First-principles data

glassy SiLiO$_{x}$ (Si:Li = 95:5); r2SCAN+rVV10 (remark: a learned potential made the glass); harmonic lattice specific heat C$_{V}$ at 100 K 0.263 J g⁻¹ K⁻¹; harmonic lattice specific heat C$_{V}$ at 150 K 0.416 J g⁻¹ K⁻¹; harmonic lattice specific heat C$_{V}$ at 200 K 0.545 J g⁻¹ K⁻¹; harmonic lattice specific heat C$_{V}$ at 250 K 0.654 J g⁻¹ K⁻¹; harmonic lattice specific heat C$_{V}$ at 300 K 0.746 J g⁻¹ K⁻¹; harmonic lattice specific heat C$_{V}$ at 400 K 0.888 J g⁻¹ K⁻¹
amorphous Zr50Ti30Pb20 oxide; r2SCAN+rVV10 (remark: a learned potential made the glass); harmonic lattice specific heat C$_{V}$ at 500 K 0.483 J g⁻¹ K⁻¹; harmonic lattice specific heat C$_{V}$ at 600 K 0.498 J g⁻¹ K⁻¹
glassy AlZrO$_{x}$ (Al:Zr = 66:34); r2SCAN+rVV10 (remark: a learned potential made the glass); harmonic lattice specific heat C$_{V}$ at 100 K 0.192 J g⁻¹ K⁻¹; harmonic lattice specific heat C$_{V}$ at 150 K 0.326 J g⁻¹ K⁻¹; harmonic lattice specific heat C$_{V}$ at 200 K 0.441 J g⁻¹ K⁻¹; harmonic lattice specific heat C$_{V}$ at 250 K 0.533 J g⁻¹ K⁻¹; harmonic lattice specific heat C$_{V}$ at 300 K 0.603 J g⁻¹ K⁻¹; harmonic lattice specific heat C$_{V}$ at 400 K 0.698 J g⁻¹ K⁻¹
amorphous As30Ge24Te46; r2SCAN+rVV10 (remark: a learned potential made the glass); harmonic lattice specific heat C$_{V}$ at 100 K 0.189 J g⁻¹ K⁻¹; harmonic lattice specific heat C$_{V}$ at 150 K 0.219 J g⁻¹ K⁻¹; harmonic lattice specific heat C$_{V}$ at 200 K 0.232 J g⁻¹ K⁻¹; harmonic lattice specific heat C$_{V}$ at 250 K 0.239 J g⁻¹ K⁻¹; harmonic lattice specific heat C$_{V}$ at 300 K 0.243 J g⁻¹ K⁻¹; harmonic lattice specific heat C$_{V}$ at 400 K 0.247 J g⁻¹ K⁻¹